Computed values

EuMgSi2O6 (C2/c)
functional: r2SCAN meta-GGA
E_hull: 0.0 meV/atom
cohesive energy per atom: 6.17 eV per atom
ρ: 4.73 g/cc

AgPtRhO4 (Imma, orthorhombic)
functional: r2SCAN meta-GGA
E_hull: 41 meV/atom
cohesive energy per atom: 4.27 eV per atom
ρ: 8.89 g/cc
heat of formation with spin-orbit effects included: -0.658 eV per atom

C10H9N3O2 (P-1)
functional: r²SCAN+rVV10
E_hull: 394 meV/atom
cohesive energy per atom: 4.93 eV per atom
ρ: 1.50 g/cc

CaCu3Sn4O12 (Im-3, cubic)
functional: r2SCAN meta-GGA
E_hull: 34 meV/atom
cohesive energy per atom: 4.71 eV per atom
ρ: 6.62 g/cc
heat of formation with spin-orbit effects included: -1.659 eV per atom

Cs2Zn(SO4)2·6H2O (P21/c, monoclinic)
functional: r2SCAN meta-GGA
E_hull: 0.0 meV/atom
cohesive energy per atom: 3.86 eV per atom
ρ: 2.90 g/cc
experimental value: density 2.8753 g/cm³ (293 K)

Rb2NpF6 (Cmcm, orthorhombic)
functional: r2SCAN meta-GGA
E_hull: 0.0 meV/atom
cohesive energy per atom: 4.87 eV per atom
ρ: 5.52 g/cc
heat of formation with spin-orbit effects included: -3.624 eV per atom

Ag2Mg3F8 (C2/m, monoclinic)
functional: r2SCAN meta-GGA
E_hull: 64 meV/atom
cohesive energy per atom: 4.33 eV per atom
ρ: 4.19 g/cc

Sr2ZnAsN (P21/m, monoclinic)
functional: r2SCAN meta-GGA
E_hull: 0.0 meV/atom
cohesive energy per atom: 3.54 eV per atom
ρ: 4.84 g/cc